compound; symmetry; method; result
PtFeBaP₂; F222, no. 22; DFT-PBEsol; "unit cell volume (20 atoms) 379.6 Å³; volume per atom 18.98 Å³"
Ag₂Se; P4/nmm, no. 129; r2SCAN+rVV10; "unit cell volume 117.0 Å³; number of formula units Z 2"